Zn8Pd3 [C2/m, no. 12] by r2SCAN meta-GGA -> unit-cell volume 306.0 Å³, number of atoms in the cell 22
ordered Sn0.5Ge0.5As [I-42d, no. 122] by DFT (PBEsol) -> unit-cell volume 383.2 Å³, number of atoms in the cell 16
Sn2Ge9Si [P3m1, no. 156] by GFN1-xTB (tight binding) -> unit-cell volume 303.9 Å³, number of atoms in the cell 12
Pt2ScY [P4/mmm, no. 123] by r2SCAN meta-GGA -> unit-cell volume (Z = 1) 77.52 Å³, volume per atom 19.38 Å³
In3Ni2 [P-3m1, no. 164] by SCAN -> unit-cell volume (Z = 1) 86.31 Å³
Ir7Ag [P4/mmm, no. 123] by DFT (PBEsol) -> unit-cell volume 114.9 Å³, number of atoms in the cell 8
stannite ZnCu2GeS4 [I-42m, no. 121] by MS-B86bl -> unit-cell volume 301.5 Å³, number of formula units Z 2
ZrZn2GeO6 [R3, no. 146] by DFT (PBEsol) -> unit-cell volume (hexagonal axes) 318.2 Å³, number of atoms in the cell 30
Al2In2N3As [Pm, no. 6] by HSE12s -> unit-cell volume 120.7 Å³, number of formula units Z 1, volume per atom 15.09 Å³
NiCr3N [P-4m2, no. 115] by DFT (PBEsol) -> unit-cell volume 51.47 Å³, number of formula units Z 1
Pb4C3Ge [P3m1] by DFT-LDA -> unit-cell volume (Z = 1) 163.6 Å³
CuAgK2O4 [Cmmm, no. 65] by r2SCAN+rVV10 -> unit-cell volume (Z = 2) 231.4 Å³, volume per atom 14.46 Å³
Sn3Ge2Si [I-4m2] by DFT (PBEsol) -> unit-cell volume 336.3 Å³, number of atoms in the cell 12
Pd4Al3 [Immm] by PET-OMat-S (machine-learned potential) -> unit-cell volume 209.8 Å³, number of formula units Z 2, volume per atom 14.98 Å³
Cu2MgO4 [I41/amd] by r2SCAN+D4 -> unit-cell volume 309.4 Å³, number of formula units Z 4
LaNaSe2 [R-3m, no. 166] by DFT (PBEsol) -> unit-cell volume (hexagonal axes, 12 atoms) 332.3 Å³